Computed values

Tc2ThSi2 (space group I4/mmm, no. 139) | DFT (r2SCAN) | ħω_p (intraband, unscreened): 4.43 eV | minimum Drude plasma frequency over polarization directions: 4.06 eV | lowest volume plasmon energy Ep: 6.37 eV | solar-weighted absorptance of an optically thick sample: 47 % | visible transmittance T_vis at a film thickness of 10 nm: 36 % | width of the hyperbolic frequency range: 0.00 eV
AlPSe4 (space group P-42c, no. 112) | r2SCAN+rVV10 | vib. free energy (50 K): 37 meV per atom | vib. free energy (100 K): 31 meV per atom | vib. free energy (200 K): 10 meV per atom | vib. free energy (298 K): -21 meV per atom | vib. free energy (600 K): -158 meV per atom | vib. free energy (1000 K): -398 meV per atom
double perovskite TaLa2LiO6, pressure: 6 GPa | r2SCAN+D3(BJ)-ATM (remark: doubtful) | reciprocal of the direction-averaged inverse hole effective mass: 1.422 m₀
Rb4Au3Br (space group P4/mmm) | DFT (r2SCAN) | D_calc: 6.01 g/cm^3 | energy above the lowest-energy combination of other phases: 26 meV per atom
Cmcm TiSi2(010) on P63/mmc Ti2AlC(0001) | r2SCAN+rVV10 | interface separation energy: 4.68 J m⁻² | minimum interfacial distance: 2.52 angstrom | contact potential difference Φ(film) − Φ(substrate): 0.464 eV
Sc8RhPt2 (space group C2/m) | DFT (r2SCAN) | Rh-site Vzz: 5.37 ×10²¹ V/m² | rhodium electric field gradient (EFG) asymmetry parameter: 0.77
NiOHF (space group R3m, no. 160) | r2SCAN+U+rVV10 | V/N: 9.6 Å^3/atom
CuPd3Sr2Sb4 (space group P-4m2, no. 115) | DFT (r2SCAN) | interband contribution to ε2 at 0.5 eV: 64 | interband contribution to ε2 at 0.75 eV: 39 | interband contribution to ε2 at 1 eV: 30 | interband contribution to ε2 at 1.25 eV: 19 | interband contribution to ε2 at 1.5 eV: 11 | interband contribution to ε2 at 2 eV: 6.0
P-4m2 InGaSb2(001) [zincblende (100)] on Pnma GaO2H(100) | r2SCAN+rVV10 | interface separation energy: 0.44 J m⁻² | minimum interfacial distance: 2.81 angstrom | interfacial dipole energy: -0.20 eV
Ga4Ca3O9 (space group Cmm2, no. 35) | DFT (r2SCAN) | maximum TSM electromechanical coupling k²: 2.9 % | maximum clamped-film piezoelectric constant e31,f: 0.41 C m⁻² | maximum harvesting FOM (e31,f)²/(ε_0ε_r): 1.8 GPa
CaPd2Zn10 (space group Fmmm) | DFT (r2SCAN) | Ca-site Vzz: -1.56 ×10²¹ V/m² | calcium electric field gradient (EFG) asymmetry parameter: 0.43 | size of the Ca NMR quadrupolar coupling CQ: 1.54 MHz | Ca NQR frequency ν_NQR (highest line): 0.324 MHz | Pd-site Vzz: -7.55 ×10²¹ V/m² | palladium electric field gradient (EFG) asymmetry parameter: 0.10
UTl2Cl6 (space group P21/c, no. 14) | r2SCAN+U | Tl-site Vzz: -2.08 ×10²¹ V/m² | thallium electric field gradient (EFG) asymmetry parameter: 0.65
Y2C3N6 (space group R-3c, no. 167), N vacancy (V_N), chemical potentials set by the host's decomposition products | r2SCAN with HSE06 band edges | defect formation energy at mid-gap: 1.80 eV
La5In3S (space group P-1) | DFT (r2SCAN) | DOS(EF): 0.83 per eV per atom
PtNi8Zr3 (space group R3m, no. 160) | DFT (r2SCAN) | computed band gap including spin-orbit coupling: 0.00 eV
Mg3BiSb (space group P3m1), at 300 K | r2SCAN+rVV10 | phonon frequency below which 50% of the heat is carried for a grain size of 100 nm: 45 cm-1 | phonon frequency below which 90% of the heat is carried for a grain size of 100 nm: 189 cm-1
Ba3In2Sb4 (space group C2/c) | r2SCAN+rVV10 | formation energy: -0.93 eV atom⁻¹
Ba2ZrVS6 (space group Fm-3m) | DFT (r2SCAN) | DOS(EF): 0.28 per eV per atom
WGe2 (space group I4/mmm, no. 139) | PBEsol + spin-orbit coupling | SC gap: 0.045 meV | London penetration depth λL: 69 nm | coherence length in the superconducting state: 1400 nm | phonon-enhanced Sommerfeld coefficient: 3.6 mJ/(K² mol of formula units) | DOS at EF summed over both spin channels: 0.36 per eV per atom | plasma energy ħω_p: 3.4 eV
cubic ScPd3 (100)/cubic Cu3NbSe4 (100) junction | r2SCAN+rVV10 | minimum interfacial distance: 2.54 angstrom | interfacial dipole energy: 0.08 eV
WSe3O12 (space group C2, no. 5), uniaxially strained by +2% along [001], zero transverse strain | PET-MAD-S 1.6 (machine-learned potential) | elastic strain energy: 3.578 meV per atom | uniaxial stress (+ tensile, − compressive): 5.810 GPa
Au3Te6BrCl2 (space group P1) | DFT (PBEsol) | lattice parameter a: 6.201 angstrom | cell length b: 6.924 angstrom | c lattice constant: 8.679 angstrom | D_calc: 7.375 g/cm^3 | mean nearest-neighbor separation: 2.716 angstrom
NpN (space group Fm-3m) | OFR2 | V/N: 14.0 Å^3/atom
MoTiS3 (space group P21/m, no. 11) | DFT (r2SCAN) | average interband ε₂ between 800 and 2500 nm: 20